## Ru2Ge (Fm-3m, cubic)
BEEF-vdW results
conventional cell volume (12 atoms): 193.1 Å³

## HgKSb (P63/mmc, hexagonal)
r2SCAN+rVV10 results
cell volume V: 200.3 Å³
number of atoms in the cell: 6

## Bi6Se2Te7 (C2/m, monoclinic)
r2SCAN+D3(BJ) results
unit cell volume (Z = 2): 1014 Å³

## CoMo2 (I4/mcm, tetragonal)
GGA-PBEsol results
unit cell volume: 163.4 Å³
number of atoms in the cell: 12

## CsCl-type SiRu (Pm-3m, cubic)
PET-OMAD-S (machine-learned potential) results
unit cell volume (2 atoms): 24.61 Å³
volume per atom: 12.30 Å³

## Mo3TaTi2 (Cmmm, orthorhombic)
GGA-PBEsol results
unit-cell volume: 188.1 Å³
number of formula units Z: 2

## Nb2Zr2CN (P2/m, monoclinic)
SG4 results
cell volume V (6 atoms): 88.77 Å³

## trimagnesium diarsenate (Mg3(AsO4)2) (P21/c, monoclinic)
r²SCAN results
unit-cell volume (Z = 2): 344.0 Å³
volume per atom: 13.23 Å³

## Al5Ni2Y (Immm, orthorhombic)
r²SCAN results
conventional cell volume (16 atoms): 258.2 Å³

## B20 CoSi (P213)
SevenNet-l3i5 (machine-learned potential) results
unit cell volume: 87.01 Å³
number of formula units Z: 4

## InGa2N3 (P63mc)
GGA-PBEsol results
cell volume V (Z = 2): 152.1 Å³

## stibiocolumbite (NbSbO4)
r²SCAN results
volume of the conventional unit cell (24 atoms): 326.6 Å³

## cubic trihafnium tetranitride
HISS results
cell volume: 298.3 Å³
number of atoms in the cell: 28

## half-Heusler CoMnSb
r²SCAN results
volume of the unit cell: 199.7 Å³
number of formula units Z: 4

## AuNiY2 (Fm-3m, cubic)
r²SCAN results
conventional cell volume: 340.5 Å³
number of atoms in the cell: 16
volume per atom: 21.28 Å³

## NbTi3C4 (R-3m, rhombohedral)
HSE results
cell volume (hexagonal axes): 246.0 Å³
number of formula units Z: 3
volume per atom: 10.25 Å³